Simulation summary

When Mn12Ge5 in I4/m is calculated with r²SCAN, the compression modulus is 73 GPa. When V2CrCo3Ga2 in Pn-3m is calculated with r²SCAN, the compression modulus is 193 GPa. When TaAg5 in C2/m is calculated with PBEsol, the compression modulus is 141 GPa. We ran r2SCAN+rVV10 on Y2CTe in P63/mmc and found that its compression modulus is 94 GPa. When Gd7CoI12 in P1 is calculated with r2SCAN+rVV10, the compression modulus is 24 GPa. We ran SevenNet-0 (machine-learned potential) on SrCuS2 in P4/mmm and found that its compression modulus is 57 GPa. When Sc4Ag2ZnAl in R-3m is calculated with PBEsol, the compression modulus is 87 GPa. When Ca2GaSn in Amm2 is calculated with r²SCAN, the compression modulus is 42 GPa. We ran r²SCAN on LaMg2TaN4 in Pmn21 and found that its compression modulus is 116 GPa. When SrCa4Al5Sn in P-6m2 is calculated with r²SCAN, the compression modulus is 43 GPa. When KLaGeSe4 in P21 is calculated with r2SCAN+rVV10, the compression modulus is 23 GPa. We ran r²SCAN on Ba3Sr2Ag2 in C2/m and found that its compression modulus is 13 GPa. We ran r²SCAN on EuCdSn in P63mc and found that its compression modulus is 46 GPa. When CrMn4C2 in C2/c is calculated with r²SCAN, the compression modulus is 142 GPa. When VNi2Al2Ga in I4/mmm is calculated with PBEsol, the compression modulus is 169 GPa. When ScTaNbO6 in P42nm is calculated with r²SCAN, the compression modulus is 223 GPa. We ran r2SCAN+U on CaLaFeTaO6 in Pc and found that its compression modulus is 157 GPa. When SrSe2 in C2/c (on the lattice of CaSe2) is calculated with PET-OMAD-S (machine-learned potential), the compression modulus is 60 GPa. When enargite-type Cu3PSe4 is calculated with r²SCAN, the compression modulus is 72 GPa. We ran r²SCAN on Ti2Pd3Sn in P-3m1 and found that its compression modulus is 152 GPa. When FeRh4Ge2 in I4/mmm is calculated with r²SCAN, the compression modulus is 205 GPa. When Sc3CBi in Pm-3m is calculated with r²SCAN, the compression modulus is 100 GPa. When Mg4RhAg3 in P4/mmm is calculated with r²SCAN, the compression modulus is 81 GPa. When Zr8Pt2In3Ga3 in I4/mmm is calculated with PBEsol, the compression modulus is 118 GPa.